Calculated properties

| formula | symmetry | system | method | WF [eV] |
|---|---|---|---|---|
| Heusler AlNi2Ti | - | (111) surface, outermost layer a half-occupied layer of Ni, subsurface Ti | r²SCAN | 3.85 |
| AuK5P2 | No. 194 | (10-11) surface, outermost layer K, subsurface K, K and KP | r2SCAN+rVV10 | 1.84 |